Simulation summary

Crystal; Space group; System; Method; Result
cubic TiS2; -; (100)-oriented surface; RPBE; E_ad of H using RPBE -0.29 eV
orthorhombic Sc4Sb3Te; Cmmm; -; RPBE; "E_ad of H using RPBE 0.48 eV; energy of adsorption of OH (GGA-RPBE) -0.97 eV; ΔE(*H) − ΔE(*OH) (GGA-RPBE) 1.45 eV"
Fe5Co2; R-3m; (11-20) surface; RPBE; E_ad of H using RPBE -0.50 eV
tetragonal Ni2Cu2Zn3Sn; P-4m2; (100)-oriented surface; RPBE; E_ad of H using RPBE -0.21 eV
hexagonal MoRu3; P-6m2; (0001)-oriented surface; RPBE; "E_ad of H using RPBE -0.46 eV; energy of adsorption of OH (GGA-RPBE) 0.00 eV; ΔE(*H) − ΔE(*OH) (GGA-RPBE) -0.46 eV"